DFT results

Formula, Space group, Functional, Result
ZrTi5N6, P-3m1, PET-OMAD-S (machine-learned potential), unit cell volume 116.3 Å³; number of atoms in the cell 12; volume per atom 9.688 Å³
V2PdAuS4, P312, PET-MAD-S 1.6 (machine-learned potential), unit cell volume 394.0 Å³; number of atoms in the cell 24; volume per atom 16.41 Å³
indium(III) nitride, F-43m, PBE, unit cell volume 127.9 Å³; number of atoms in the cell 8; volume per atom 15.99 Å³
lead manganite, C2/c, r²SCAN+U, unit cell volume (Z = 12) 708.6 Å³